Computed values

formula	space group	method	energy above hull [meV/atom]	cohesive energy [eV/atom]	density [g/cm³]
C9H5Cl3N2O	P21/c	r2SCAN+rVV10	330	4.95	1.77